Calculated properties

PBEsol predicts that K2PtI6 (P4/mnc) has a unit-cell volume of 653.5 Å³, a number of formula units Z of 2 and a volume per atom of 36.31 Å³.
WC gives ordered Cs₀.₅Rb₁.₅S (P4̄m2) a conventional cell volume of 235.5 Å³, a number of atoms in the cell of 6 and a volume per atom of 39.25 Å³.
optB88-vdW predicts that MoRuCu (I4mm) has a cell volume V (Z = 2) of 83.67 Å³.
r2SCAN+U predicts that K2CoPd2O6 (C2/m) has a volume of the conventional unit cell (22 atoms) of 298.8 Å³ and a volume per atom of 13.58 Å³.